PBEsol run on FePtNi (I4mm) finished: C12 = 115.8 GPa, C13 = 185.3 GPa, C33 = 304.0 GPa, C44 = 133.5 GPa, largest local spin magnetic moment μ_spin = 2.800 μB, Poisson's ratio from the Hill-averaged bulk and shear moduli = 0.308
PBEsol run on NpN (Fm-3m) finished: C12 = 103.8 GPa, C44 = 61.69 GPa, largest local spin magnetic moment μ_spin = 2.374 μB, Poisson's ratio from the Hill-averaged bulk and shear moduli = 0.309, polycrystalline longitudinal elastic wave velocity v_l = 4.589 km/s, transverse elastic wave velocity in the polycrystal = 2.411 km/s; vs experiment: ordered moment = 1.4 μB (for Np)
PBEsol run on CrAu2Pd (P4/mmm) finished: C12 = 138.6 GPa, C13 = 151.2 GPa, C33 = 212.6 GPa, C44 = 84.78 GPa, largest local spin magnetic moment μ_spin = 3.588 μB, Poisson's ratio from the Hill-averaged bulk and shear moduli = 0.356
r2SCAN run on CrMn2Pt (Fm-3m), on the lattice of CrMn2Co (remark: doubtful) finished: C12 = 170.1 GPa, C44 = 153.1 GPa, largest local spin magnetic moment μ_spin = 3.789 μB, Poisson's ratio from the Hill-averaged bulk and shear moduli = 0.310